DFT results

Sc2TiO5 in Cmc21, #36 by DFT (r2SCAN) -> density 3.62 g/cm³, cohesive energy 7.03 eV/atom